Simulation summary

formula  space group  system  theory  result
hcp Au  P63/mmc  -0.5% uniaxial strain along [11-20]  r²SCAN  density of states within about 0.2 eV of the Fermi level 0.278 states/eV per atom; mean Fermi velocity 14.02 10⁵ m/s
RhCu2Al4  C2/m  -  r²SCAN+rVV10  density of states within about 0.2 eV of the Fermi level 0.322 states/eV per atom
tetragonal LaCaSi4  I-4m2  lattice fixed to that of SrCaSi4  r²SCAN  density of states within about 0.2 eV of the Fermi level 0.348 states/eV per atom; Drude plasma energy (mean over directions) 4.157 eV; Drude plasma energy (in the basal plane) 4.667 eV; Drude plasma energy (along c) 2.881 eV; resistivity times mean free path, ρλ (mean over directions) 19.45 10⁻¹⁶ Ω m²; resistivity times mean free path, ρλ (in the basal plane) 16.94 10⁻¹⁶ Ω m²
cubic NbFe4Au  F-43m  -  r²SCAN  density of states within about 0.2 eV of the Fermi level 0.840 states/eV per atom; spin polarisation near the Fermi level -46.03 %; largest spin moment on one atom 2.623 μB